DFT results

MgCd2HgSTe3 [Pm, #6]
functional: DFT (PBEsol)
unit cell volume: 252.2 Å³
number of formula units Z: 1

Sc-Pd-Ag compound Sc4PdAg3 [P4/mmm, #123]
functional: DFT (r2SCAN)
unit cell volume (8 atoms): 155.1 Å³

beryllium zinc oxide BeZn3O4 [I-42m, #121]
functional: SevenNet-0 (machine-learned potential)
unit cell volume: 172.3 Å³
number of formula units Z: 2
volume per atom: 10.77 Å³

iridium ruthenium nickel germanide IrRu2NiGe2 [P-4m2, #115]
functional: DFT (PBE)
unit cell volume (Z = 1): 85.31 Å³

Zr-Mo-Ga compound Zr4MoGa3 [I4/mcm, #140]
functional: MACE-MPA-0 (machine-learned potential)
unit cell volume (Z = 4): 602.6 Å³
volume per atom: 18.83 Å³

La-Ni-In compound La3Ni2In7 [Cmmm, #65]
functional: DFT (r2SCAN)
unit cell volume: 598.3 Å³
number of atoms in the cell: 24

Ni-Au-Ag-In compound NiAuAgIn [I-4m2, #119]
functional: MACE-MPA-0 (machine-learned potential)
unit cell volume: 134.7 Å³
number of formula units Z: 2
volume per atom: 16.83 Å³

cadmium magnesium sulfide CdMg2S3 [I-4m2, #119]
functional: DFT (LDA)
unit cell volume (12 atoms): 269.4 Å³
volume per atom: 22.45 Å³

ZnIn4As4S [R3m, #160]
functional: DFT (r2SCAN)
unit cell volume (hexagonal axes): 807.5 Å³
number of atoms in the cell: 30

cobalt nickel silicide Co3NiSi8 [Pmmm, #47]
functional: DFT (PBE)
unit cell volume: 154.9 Å³
number of formula units Z: 1

Ta-Cu-In compound TaCu2In [Fm-3m, #225]
functional: hybrid DFT (HSE06)
unit cell volume (Z = 4): 246.6 Å³

hafnium tantalum tungsten boride HfTaWB2 [Amm2, #38]
functional: DFT (r2SCAN)
unit cell volume (10 atoms): 127.7 Å³

Fe-Ni-Ir-Ga compound Fe5Ni3Ir3Ga [C2, #5]
functional: DFT (r2SCAN)
remark: doubtful
unit cell volume (24 atoms): 303.8 Å³

titanium iridium oxide TiIr3O8 [Immm, #71]
functional: DFT (r2SCAN)
unit cell volume (Z = 2): 254.9 Å³

Ba-Au compound BaAu5 [P6/mmm, #191]
functional: DFT (r2SCAN)
unit cell volume (6 atoms): 139.6 Å³

barium iron oxide BaFeO3 [P6_3mc, #186]
functional: r²SCAN+U
unit cell volume (20 atoms): 262.2 Å³